- Y3Rh2Sn3 (space group Cmcm): DFT (r2SCAN) rhodium electric field gradient (V_zz) 7.57 ×10²¹ V/m², quadrupole asymmetry parameter for rhodium 0.15
- CaLa2ScTe4 (space group P2/m): r2SCAN+rVV10 Fermi-level DOS including spin-orbit effects 0.59 per eV per atom
- hexagonal InN(10-10) covered by hexagonal AlN(10-10): r2SCAN+rVV10 work of separation W_sep 1.98 J/m2, minimum interfacial distance 1.55 Å, interface dipole potential step ΔV -0.316 eV
- ZnTe (space group P63mc): r2SCAN+D3(BJ)-ATM lowest ω_opt(Γ) (< 0 if imaginary) 17.56 cm⁻¹, average electronic part of the relative permittivity 7.793, zero-frequency electronic refractive index (directional average) 2.792; vs measured: ZnTe (sphalerite, F-43m): electronic permittivity 7.28; ZnTe (zincblende, F-43m): refractive index 2.8 (at 1030 nm)
- TlAgSe (space group Pnma): HSE06+SOC Seebeck coefficient S (undoped, DOS scattering, 600 K) -738 μV K⁻¹, Seebeck coefficient S (undoped, DOS scattering, 900 K) -490 μV K⁻¹
- ScZrRuAl (space group P4mm): DFT (r2SCAN) mean ε2 over 800–2500 nm (interband only, no Drude term) 32
- bixbyite indium oxide (space group Ia-3), tin–tin complex (Sn(In)–Sn(In)): DFT (r2SCAN) association energy for (Sn(In)-Sn(In))^{••} formed from Sn(In)^{•} + Sn(In)^{•} (energy released on pairing) -0.42 eV
- KLi2SbSe4 (space group I-42m): mBEEF electron effective mass m* 0.67 m_0
- rhombohedral Bi2Te3(0001) covered by tetragonal YSi2(101): r2SCAN+rVV10 minimum interfacial distance 2.95 Å
- ordered SnS1.5Te0.5 (space group Pm): rev-vdW-DF2 enthalpy of formation -0.32 eV atom⁻¹
- InAlP2 (space group P-4m2), O on P's site, in the growth that favours it most: r2SCAN with HSE06 band edges (remark: further charges may be stable) formation energy (E_F = E_g/2) 2.66 eV
- Sr2Bi2O2Se3 (space group C2/m), N on O's site, in the growth that favours it most: r2SCAN with HSE06 band edges formation energy (charge +3, Fermi level at VBM) 3.52 eV, formation energy (charge +2, Fermi level at VBM) 3.84 eV, formation energy (charge +1, Fermi level at VBM) 4.16 eV, formation energy (charge 0, Fermi level at VBM) 3.54 eV, formation energy (charge -1, Fermi level at VBM) 3.86 eV
- β-lithium gallate: hybrid DFT (HSE06) computed direct band gap 5.09 eV, computed band gap including spin-orbit coupling 5.09 eV; vs measured: band gap 5.2 eV, band gap 5.6 eV (orthorhombic)
- Hf2NbC2 (space group C2/c): DFT (r2SCAN) C46 24.5 GPa
- C28H24N6NiO4S4 (space group P-1): r2SCAN+rVV10 effective hole mass parallel to b 2.4 m_0
- Tl3Y3NpS8 (space group R-3m): r2SCAN+rVV10 shifted to the HSE06 gap refractive index perpendicular to the c axis at 589 nm 2.60, refractive index n in the crystallographic c direction at λ = 589 nm 2.59